* defect chalcopyrite CdAl2Te4 (I-4): HSE06 hybrid DFT net magnetic moment μ 0.0 Bohr magnetons per atom